First-principles data

formula & space group & method & lowest optical vibration [cm⁻¹] & highest vibration at Γ, with the longitudinal shift [cm⁻¹] \\
\hline
In2GeS & I-42d & r2SCAN+rVV10 & 50 & 273 \\